Simulation summary

Mn4N (Pm-3m) | DFT (PBEsol) (remark: doubtful) | cell volume (Z = 1) 50.21 Å³
Al6CuAgCo2 (No. 156) | r²SCAN-L | cell volume 146.9 Å³ | number of atoms in the cell 10 | volume per atom 14.69 Å³
Ni16Y6Si7 (No. 225) | DFT (r2SCAN) | cell volume 1598 Å³ | number of atoms in the cell 116 | volume per atom 13.78 Å³
Mo2Si (No. 162) | DFT (PBEsol) | cell volume (Z = 3) 155.7 Å³ | volume per atom 17.30 Å³